Calculated properties

| formula | symmetry | system | functional | result |
|---|---|---|---|---|
| Mg$_3$Au$_4$Sn | Im-3m, #229 | Ga$_\text{Sn}$ defect, site fraction 1/4 | r²SCAN | unit-cell edge length a 6.620 Å; average distance from the dopant site to its 8 nearest neighbors 2.735 Å; relative change in mean atomic volume -1.478 % |
| K3V5S10 | P1 | - | r²SCAN shifted to the HSE06 gap | long-wavelength refractive index 3.30; electronic part of the relative permittivity (ε$_{el}$) 10.9; 589 nm refractive index 1.97; long-wavelength birefringence 1.304; birefringence at 589 nm 0.582; optical absorption edge at 1 μm⁻¹ (direct transitions only) 0.83 eV |
| RaY2CoO5 | Immm, No. 71 | - | r²SCAN+U | hole effective mass along the a axis 2.3 m0; m*$_h$,∥c 11 m0; effective mass of holes in the b direction 20 m0 |
| GdTmIn | P6$_3$/mmc, #194 | - | PET-OMat-S (machine-learned potential) | formation enthalpy -0.37 eV atom⁻¹ |